intermetallic BaPdHgGa (space group R3m)
functional: r²SCAN
unit cell volume (hexagonal axes): 313.5 Å³
number of atoms in the cell: 12